r2SCAN+rVV10 run on Rh(111) on HfO2(−111) (baddeleyite structure) finished: spacing = 1.79 Å